Computed values

Within PBEsol, yttrium disulfide [No. 2] is found to have a cell volume of 132.8 Å³ and a number of formula units Z of 2.

Sc2S3 [C2/m] was studied in r2SCAN, where its cell volume equals 425.8 Å³, its number of formula units Z equals 4 and its volume per atom equals 21.29 Å³.